| Compound | Symmetry | Method | Remark | Result |
|---|---|---|---|---|
| Nd3Pt7Sb4 | C2/m | r2SCAN meta-GGA | 4f levels left out | E_hull 19 meV per atom; Fermi-level density of states 0.45 per eV per atom; unrenormalised electronic heat capacity coefficient 15.0 mJ/(mol K²); density 12.97 g cm⁻³; formation energy E_f calculated with spin–orbit coupling (SOC) -0.932 eV per atom |
| MnSc2Sn2 | C2/m | r2SCAN meta-GGA | - | E_hull 60 meV per atom; cohesive energy 4.06 eV per atom; Fermi-level density of states 0.43 per eV per atom; unrenormalised electronic heat capacity coefficient 5.05 mJ/(mol K²); density 5.76 g cm⁻³; formation energy E_f calculated with spin–orbit coupling (SOC) -0.504 eV per atom |